formula & space group & system & method & remark & result \\
\hline
HfNb$_2$In & P4/mmm, no. 123 & - & DFT-LDA & doubtful & mean Fermi velocity 2.916 10⁵ m/s \\
Hg$_4$PaI$_5$ & I4/m, no. 87 & - & r2SCAN+rVV10 & - & energy above hull 131 meV/atom; cohesive energy 2.20 eV/atom; density 6.92 g/cm³; formation energy with spin-orbit coupling -0.465 eV/atom \\
GaAlO3 & R32 & Mg on Ga's site & HSE & further charges may be stable & transition level above valence band (+1/0) 0.64 eV; transition level below conduction band (+1/0) 5.39 eV; transition level above valence band (0/-1) 0.65 eV; transition level below conduction band (0/-1) 5.39 eV \\
CaFe4Sb12 & Im-3 & (100) surface & r²SCAN & - & surface energy 0.70 J/m² \\
AgGaTeSe & I2$_1$2$_1$2$_1$, no. 24 & interstitial sodium & a hydrogen-like model (on r2SCAN+rVV10's band mass) & a hydrogen-like estimate & defect's donor level, below the conduction-band bottom 0.01 eV; defect's deepest level, from the nearer band edge 0.01 eV \\
RaGaAtO$_6$ & P312, no. 149 & - & r²SCAN & - & electrons per atom (filled shells, Ga 4s) 0.5; band centre from the valence band top (filled shells, Ga 4s) -5.11 eV; electrons per atom (filled shells, Ga 4p) 0.7; band centre from the valence band top (filled shells, Ga 4p) -3.18 eV; electrons per atom (filled shells, At 6p) 1.6; band centre from the valence band top (filled shells, At 6p) -4.96 eV \\
NiPd$_9$Pt$_2$ & P4/mmm, no. 123 & - & r²SCAN & - & states at the Fermi level per eV per atom of its element (Ni 3d) 1.82; states at the Fermi level per eV per atom of its element (Pd 4d) 1.10; states at the Fermi level per eV per atom of its element (Pt 5d) 1.21 \\
MoRh$_6$Pt & P4/mmm, no. 123 & - & r²SCAN & - & mean Bader charge (Mo) 1.07 e; mean Bader charge (Rh) -0.12 e; mean Bader charge (Pt) -0.35 e \\
C$_{12}$H$_{14}$ClN$_5$O$_4$ & P-1, no. 2 & - & r2SCAN+rVV10 & - & energy above hull 235 meV/atom; cohesive energy 4.79 eV/atom; density 1.66 g/cm³ \\
OsF6 & Pnma & - & r2SCAN+rVV10 & without LO-TO splitting & top optical phonon 746 cm⁻¹ \\
BaYCuTe$_3$ & Cmcm, no. 63 & T/K = 600 & r2SCAN+rVV10 & - & lattice thermal conductivity 0.85 W/(m K); isotopically pure lattice thermal conductivity 0.85 W/(m K); lattice thermal conductivity in 100 nm grains 0.74 W/(m K); lattice thermal diffusivity 0.64 mm²/s; isochoric heat capacity 1.33 MJ/(m³ K); heat capacity weighted anharmonic linewidth percent of frequency 7.0 \\
zinc blende BeTe & - & - & r2SCAN+rVV10 & - & largest acousto-optic figure of merit for longitudinal sound 4.76 10⁻¹⁵ s³/kg; largest Brillouin figure n⁷p²/ρv 253.5 10⁻⁹ m² s/kg; change of the mean refractive index with pressure 5.83 10⁻³ per GPa; largest stress-optic coefficient 18.5 per TPa \\